DFT results

Task: estimate the GGA-PBEsol result for BaSrF4 [R-3m].
Answer: cell volume (hexagonal axes, 18 atoms) 316.6 Å³